First-principles data

Crystal & Space group & Method & Result \\
\hline
CaSc$_2$In$_3$ & P4/mmm & r²SCAN & cell volume 144.9 Å³; number of formula units Z 1 \\
CdZnV$_4$O$_8$ & I$\bar{4}$ & HSE & cell volume 313.0 Å³; number of formula units Z 2 \\
AlB2-type TaB2 & P6/mmm & r2SCAN+rVV10 & cell volume (3 atoms) 27.21 Å³; volume per atom 9.070 Å³ \\
USbBi & P4/nmm & PET-OMat-S (machine-learned potential) & cell volume (Z = 2) 172.4 Å³ \\
CaAg$_3$ & Pm$\bar{3}$m & GGA-PBEsol & cell volume 78.90 Å³; number of formula units Z 1 \\
Sc3Ga3WO12 & R3 & GGA-PBE & cell volume (hexagonal axes) 635.7 Å³; number of atoms in the cell 57 \\
K$_3$Si$_2$C$_{12}$ & P$\bar{3}$m1 & r²SCAN & cell volume 252.6 Å³; number of atoms in the cell 17 \\
Yb$_2$ScTaO$_6$ & P2$_1$/c & GGA-PBE & cell volume 249.8 Å³; number of atoms in the cell 20; volume per atom 12.49 Å³ \\
Ca2IrZnO6 & R3 & MACE-MPA-0 (machine-learned potential) & cell volume (hexagonal axes, Z = 3) 367.8 Å³ \\
Cu$_2$ZnI$_4$ & Fmm2 & r²SCAN & cell volume 877.4 Å³; number of formula units Z 4 \\
Rb2TeI6 & Fm-3m & r²SCAN & cell volume (Z = 4) 1630 Å³ \\
delafossite AgGaO$_2$ & R$\bar{3}$m & PET-OMAD-S+D3(BJ) (machine-learned potential) & cell volume (hexagonal axes, 12 atoms) 140.1 Å³ \\
Rb$_2$ZnF$_4$ & Pnma & r2SCAN+rVV10 & cell volume (Z = 4) 511.0 Å³ \\
Sn$_2$PSe & R$\bar{3}$m & r²SCAN & cell volume (hexagonal axes, 12 atoms) 287.8 Å³ \\
Mn4Ga3Al & Pmmm & RPBE & cell volume 111.5 Å³; number of atoms in the cell 8 \\
Mg2Be6Te3Se5 & P1 & r2SCAN+rVV10 & cell volume 338.7 Å³; number of formula units Z 1 \\
PrNiSiN & P4/nmm & r²SCAN & cell volume 118.9 Å³; number of atoms in the cell 8 \\
W2SeS2Te & P1 & HSE06+D3(BJ) & cell volume 228.1 Å³; number of formula units Z 2 \\
Cu4Ti3O8 & P2/m & r²SCAN & cell volume 177.9 Å³; number of formula units Z 1; volume per atom 11.86 Å³ \\
Ba$_{2}$Y$_{2}$O$_{4}$IBr & P4mm, tetragonal & r²SCAN & cell volume (20 atoms) 467.7 Å³ \\
Ni$_2$Cu$_2$In$_3$ & Fmm2 & r²SCAN & cell volume (Z = 4) 421.5 Å³ \\
CsGaI$_4$ & P4$_2$/nmc & rev-vdW-DF2 & cell volume (12 atoms) 601.6 Å³ \\
Sc$_3$AuGa$_3$Ge$_2$ & P$\bar{6}$2m & HSE & cell volume 163.0 Å³; number of formula units Z 1 \\
InAlO$_3$ & R$\bar{3}$c & GGA-PBEsol & cell volume (hexagonal axes) 298.7 Å³; number of atoms in the cell 30; volume per atom 9.957 Å³ \\